Calculated properties

In3AsSb2 in Imm2 by PBE → unit cell volume 409.3 Å³, number of formula units Z 2, volume per atom 34.11 Å³
Cd3Se2Te in P3m1 by r²SCAN+SOC → conventional cell volume 370.9 Å³, number of formula units Z 2
NaAg2GaF6 in P2_1/c by r²SCAN → unit cell volume 258.4 Å³, number of atoms in the cell 20, volume per atom 12.92 Å³
iron monoxide in P2_1/c by r²SCAN → conventional cell volume 88.96 Å³, number of formula units Z 4
CdS in P42/mnm by PBEsol+D3 → unit cell volume 201.2 Å³, number of formula units Z 4
CeNp5S6 in C2/m by r²SCAN → cell volume 547.2 Å³, number of formula units Z 2
NaHS in R3m by r²SCAN → volume of the conventional unit cell (hexagonal axes) 151.3 Å³, number of formula units Z 3
CdZnGe2As4 in I-4 by CHGNet 0.3.0 (machine-learned potential) → unit-cell volume (16 atoms) 403.0 Å³
Ag3Cu5 in Cm by PET-MAD-S 1.6 (machine-learned potential) → cell volume V 221.7 Å³, number of atoms in the cell 16
SrCo2P2 in I4/mmm by PET-OMat-S (machine-learned potential) → cell volume 165.8 Å³, number of formula units Z 2, volume per atom 16.58 Å³
TaTiMo2P4 in Amm2 by AM05 → unit cell volume (Z = 2) 231.9 Å³
potassium metaplumbate in Cmc2_1 by r²SCAN+rVV10 → volume of the conventional unit cell (Z = 4) 435.6 Å³, volume per atom 18.15 Å³